Crystal & Symmetry & Theory & Volume-normalised absorption cross-section of a small spherical particle in water over 400–700 nm [μm²/μm³] & Volume-normalised absorption cross-section of a small spherical particle in water over 700–1350 nm [μm²/μm³] \\
\hline
Rh$_4$HfSc$_2$Y & R$\bar{3}$m & r²SCAN & 20 & 7.7 \\
Al$_2$Ir$_2$CoCrZr$_2$ & P$\bar{4}$m2 & r²SCAN & 8.3 & 3.3 \\
Zn$_8$Ca$_3$Sr & R3m & r²SCAN & 27 & 2.8 \\
GdPt2Sn & P63/mmc & r²SCAN & 20 & 6.7 \\
Co$_2$FeTi & P4/mmm & r²SCAN & 9.0 & 4.1 \\
RhMgB & P6$_2$22 & r²SCAN & 13 & 4.6 \\
In$_3$AuK & I4mm & r²SCAN & 20 & 4.9 \\
DyPd2In & Fm-3m & r²SCAN & 33 & 3.3 \\
GaZnCa$_4$ & P4/mmm & r²SCAN & 51 & 5.2 \\
Zn$_5$Eu & P6/mmm & r²SCAN & 12 & 6.0 \\
SnAu$_4$Sb$_3$ & Imm2 & r²SCAN & 16 & 3.1 \\
LaNi2Cu3 & P6/mmm & r²SCAN & 19 & 4.0 \\